{"formula": "ZnBaSb2", "sg": "#129", "xc": "r²SCAN+rVV10", "solar absorptivity of a planar surface [%]": 54, "−ε′/ε″ (1550 nm)": 1.49, "reflectance at 1550 nm [%]": 67, "light transmittance τ_v of a layer of thickness 10 nm under daylight illumination [%]": 51, "polarised reflectance contrast ΔR at 1550 nm [points]": 60, "intermediate-to-maximum principal plasma frequency ratio": 1}
{"formula": "HgLiCsS2", "sg": "#156", "xc": "r²SCAN+rVV10", "V/N [Å3/atom]": 26}
{"formula": "Al2GaLi3O6", "sg": "#12", "xc": "r2SCAN", "calculated E_g [eV]": 6.2}
{"formula": "Ru4Y8N3", "sg": "#99", "xc": "r²SCAN+rVV10", "V/N [Å3/atom]": 19}